Computed values

## Mg4RhHg2Ag in R-3m
DFT (PBEsol) results
unit cell volume (hexagonal axes, Z = 3): 426.2 Å³
volume per atom: 17.76 Å³

## antiperovskite Sr3NBi
LAK results
conventional cell volume: 147.6 Å³
number of atoms in the cell: 5
volume per atom: 29.51 Å³

## TaTi3Co2 in Fmm2
PET-OMAD-S (machine-learned potential) results
volume of the unit cell: 345.6 Å³
number of formula units Z: 4

## ε-indium(II) selenide
PBEsol+D3(BJ) results
unit-cell volume: 226.0 Å³
number of atoms in the cell: 8

## orthorhombic La1 N2 O1 Ta1 in Pmc21, no. 26
DFT (PBEsol) results
unit cell volume: 130.8 Å³
number of formula units Z: 2

## tetragonal magnesium selenide in P42/mnm, no. 136
DFT (r2SCAN) results
cell volume V: 218.3 Å³
number of atoms in the cell: 8
volume per atom: 27.28 Å³

## hexagonal C3 Hf4 S1 in P63/mmc, no. 194
DFT (r2SCAN) results
cell volume (16 atoms): 219.2 Å³
volume per atom: 13.70 Å³

## cubic Cu1 Mo4 Ti1 in F-43m, no. 216
DFT (r2SCAN) results
volume of the unit cell (Z = 4): 390.2 Å³